First-principles data

Calculations on melt-quenched amorphous GaSiTeSe (atomic ratio Ga:Si:Te:Se = 9:6:57.8:27.2) with HSE06 hybrid DFT (remark: a learned potential made the glass) yield a calculated band gap E_g excluding band-tail states of 1.372 eV.

Calculations on melt-quenched amorphous GaSbTe (atomic ratio Ga:Sb:Te = 15:10:75) with HSE06 hybrid DFT (remark: a learned potential made the glass) yield a calculated band gap E_g excluding band-tail states of 1.268 eV.

Calculations on melt-quenched amorphous GeTeSe (atomic ratio Ge:Te:Se = 23:42.4:34.6) with HSE06 hybrid DFT (remark: a learned potential made the glass) yield a calculated band gap E_g excluding band-tail states of 1.672 eV.